crystal & functional & remark & electron barrier [eV] & hole barrier [eV] \\
\hline
Ir$_2$Si(010) on cubic GeTe(110) & r2SCAN+rVV10 with HSE06 band edges & this method failed a lab check: a barrier's change between two metals on one substrate & 0.568 & -0.286 \\
Ni2B on 4H-SiC(000-1) & r2SCAN with HSE06 band edges & this method failed its lab check & 1.34 & 1.80 \\
Pd$_3$Sn/In$_2$AsP(001) stack & r2SCAN with HSE06 band edges & this method failed its lab check & 0.01 & 0.74 \\
Pt(111) on WS$_2$(0001) & r2SCAN+rVV10 with HSE06 band edges & this method failed a lab check: a barrier's change between two metals on one substrate & 0.945 & 0.559 \\
Al(100) on CuInTe$_2$(001), lattice match 2 & r2SCAN+rVV10 with HSE06 band edges & this method failed a lab check: a barrier's change between two metals on one substrate & 0.508 & 0.323 \\
ScCu$_2$Ga/diamond(001) stack & r2SCAN with HSE06 band edges & this method failed its lab check & 4.09 & 1.21 \\
TiPt$_3$/InAlAs$_2$(001) stack & r2SCAN with HSE06 band edges & this method failed its lab check & 0.53 & 0.83 \\
ZrMo$_2$(100) on Cu$_3$VSe$_4$(100) & r2SCAN+rVV10 with HSE06 band edges & this method failed a lab check: a barrier's change between two metals on one substrate & 0.579 & 1.12 \\